| Formula | Symmetry | Functional | Result |
|---|---|---|---|
| monoclinic La<sub>3</sub>Pt<sub>4</sub>Zn<sub>7</sub> | C2/m, monoclinic | r2SCAN | nearest neighbours (Pt–Zn) 2.57 Å; nearest neighbours (La–Pt) 3.00 Å |
| orthorhombic RbGeSbO<sub>5</sub> | Pna2<sub>1</sub>, orthorhombic | r2SCAN | nearest neighbours (Ge–O) 1.74 Å; nearest neighbours (Sb–O) 1.96 Å; nearest neighbours (Rb–O) 2.76 Å |
| tetragonal TiTa<sub>2</sub> | P4<sub>2</sub>/mnm, tetragonal | r2SCAN | nearest neighbours (Ta–Ta) 2.57 Å; nearest neighbours (Ti–Ti) 2.73 Å |
| trigonal Ti<sub>2</sub>Nb<sub>4</sub>Mo<sub>3</sub> | P-3m1, trigonal | r2SCAN | nearest neighbours (Ti–Mo) 2.69 Å; nearest neighbours (Nb–Mo) 2.74 Å; nearest neighbours (Nb–Nb) 2.74 Å |
| hexagonal Zr<sub>6</sub>GaSb<sub>2</sub> | P-62m, hexagonal | r2SCAN | nearest neighbours (Zr–Ga) 2.71 Å; nearest neighbours (Zr–Sb) 2.94 Å |
| orthorhombic CsPbPdF<sub>6</sub> | Imma, orthorhombic | r2SCAN | nearest neighbours (Pd–F) 1.96 Å; nearest neighbours (Pb–F) 2.38 Å; nearest neighbours (Cs–F) 2.93 Å |
| monoclinic K<sub>5</sub>NaI<sub>6</sub> | C2/m, monoclinic | r2SCAN+rVV10 | nearest neighbours (Na–I) 3.31 Å; nearest neighbours (K–I) 3.45 Å |
| orthorhombic Hf<sub>2</sub>ZrNi<sub>2</sub>AuZn<sub>3</sub> | Amm2, orthorhombic | r2SCAN | nearest neighbours (Ni–Zn) 2.53 Å; nearest neighbours (Au–Zn) 2.58 Å; nearest neighbours (Hf–Ni) 2.71 Å; nearest neighbours (Zr–Ni) 2.73 Å |
| orthorhombic TiCrP | Pnma, orthorhombic | r2SCAN | nearest neighbours (Cr–P) 2.37 Å; nearest neighbours (Ti–P) 2.53 Å |
| trigonal V<sub>3</sub>ICl<sub>7</sub> | P3m1, trigonal | r2SCAN+U+rVV10 | nearest neighbours (V–Cl) 2.39 Å; nearest neighbours (V–I) 2.79 Å |
| trigonal Rb<sub>2</sub>GdInO<sub>4</sub> | P-3m1, trigonal | r2SCAN | nearest neighbours (In–O) 2.27 Å; nearest neighbours (Gd–O) 2.32 Å; nearest neighbours (Rb–O) 2.86 Å |
| Tl2ZnSnTe4 | I-42m | r2SCAN+rVV10 | nearest neighbours (Zn–Te) 2.70 Å; nearest neighbours (Sn–Te) 2.78 Å; nearest neighbours (Tl–Tl) 3.49 Å |
| La5Pd2Pt5 | C2/m | r2SCAN | nearest neighbours (Pd–Pt) 2.70 Å; nearest neighbours (Pt–Pt) 2.74 Å; nearest neighbours (La–Pt) 2.98 Å; nearest neighbours (La–Pd) 3.06 Å |
| orthorhombic Fe<sub>3</sub>Pd<sub>3</sub>Pt<sub>2</sub> | Pmmm, orthorhombic | r2SCAN | nearest neighbours (Fe–Pt) 2.65 Å; nearest neighbours (Fe–Pd) 2.66 Å |
| tetragonal SrAu<sub>2</sub>Al<sub>2</sub> | I4/mmm, tetragonal | r2SCAN | nearest neighbours (Au–Al) 2.60 Å; nearest neighbours (Sr–Au) 3.45 Å |
| orthorhombic GdClF<sub>2</sub> | Cmcm, orthorhombic | r2SCAN | nearest neighbours (Gd–F) 2.35 Å; nearest neighbours (Gd–Cl) 2.83 Å |
| cubic Mg<sub>3</sub>AuIn | Pm-3m, cubic | r2SCAN | nearest neighbours (Mg–Au) 2.85 Å; nearest neighbours (Mg–In) 3.02 Å; nearest neighbours (Mg–Mg) 3.08 Å |
| monoclinic TlEuMnS<sub>3</sub> | P2<sub>1</sub>/m, monoclinic | r2SCAN | nearest neighbours (Mn–S) 2.37 Å; nearest neighbours (Eu–S) 2.87 Å; nearest neighbours (Tl–S) 3.23 Å |
| monoclinic NdHo<sub>3</sub>S<sub>6</sub> | P2<sub>1</sub>/m, monoclinic | r2SCAN | nearest neighbours (Ho–S) 2.64 Å; nearest neighbours (Nd–S) 2.90 Å |
| hexagonal Hf<sub>5</sub>In<sub>3</sub>P | P6<sub>3</sub>/mcm, hexagonal | r2SCAN | nearest neighbours (Hf–P) 2.57 Å; nearest neighbours (Hf–In) 2.95 Å; nearest neighbours (Hf–Hf) 2.98 Å |
| monoclinic Be<sub>2</sub>CoBr<sub>6</sub> | C2/c, monoclinic | r2SCAN+U+rVV10 | nearest neighbours (Be–Br) 2.18 Å; nearest neighbours (Co–Br) 2.42 Å |
| monoclinic Na<sub>2</sub>Re<sub>3</sub>S<sub>6</sub> | C2/c, monoclinic | r2SCAN | nearest neighbours (S–S) 2.11 Å; nearest neighbours (Re–S) 2.39 Å; nearest neighbours (Na–S) 2.79 Å |
| monoclinic samarium molybdate | - | r2SCAN | nearest neighbours (Mo–O) 1.74 Å; nearest neighbours (Sm–O) 2.38 Å |
| LiBa3RuIrO9 | P63mc | r2SCAN | nearest neighbours (Ru–O) 1.86 Å; nearest neighbours (Ir–O) 1.88 Å; nearest neighbours (Li–O) 2.10 Å; nearest neighbours (Ba–O) 2.90 Å |
| Rb2YUSe4 | P2/m | r2SCAN+rVV10 | nearest neighbours (Y–Se) 2.89 Å; nearest neighbours (U–Se) 2.95 Å; nearest neighbours (Rb–Se) 3.40 Å |
| rhombohedral PuNbO<sub>6</sub> | R-3, rhombohedral | r2SCAN | nearest neighbours (Nb–O) 1.97 Å; nearest neighbours (Pu–O) 1.99 Å |
| Hf2NiCu3 | P4mm | r2SCAN | nearest neighbours (Hf–Cu) 2.61 Å; nearest neighbours (Cu–Cu) 2.62 Å; nearest neighbours (Ni–Cu) 2.65 Å; nearest neighbours (Hf–Ni) 2.66 Å |
| ZnPO3F | P-1 | r2SCAN | nearest neighbours (P–O) 1.49 Å; nearest neighbours (P–F) 1.55 Å; nearest neighbours (Zn–O) 1.90 Å |
| orthorhombic Ni<sub>3</sub>Ir | Pmmn, orthorhombic | r2SCAN | nearest neighbours (Ni–Ni) 2.52 Å; nearest neighbours (Ni–Ir) 2.53 Å |
| Ca2MnSbO6 | P21/m | r2SCAN+U | nearest neighbours (Sb–O) 1.95 Å; nearest neighbours (Mn–O) 1.96 Å; nearest neighbours (Ca–O) 2.31 Å |
| monoclinic Ag<sub>5</sub>Sn<sub>2</sub>Te<sub>7</sub> | C2, monoclinic | r2SCAN+rVV10 | nearest neighbours (Ag–Te) 2.73 Å; nearest neighbours (Sn–Te) 2.76 Å |
| trigonal HfZr<sub>3</sub>Bi<sub>2</sub>As<sub>2</sub> | P3m1, trigonal | r2SCAN | nearest neighbours (Hf–As) 2.66 Å; nearest neighbours (Zr–As) 2.68 Å; nearest neighbours (Hf–Bi) 3.01 Å; nearest neighbours (Zr–Bi) 3.03 Å |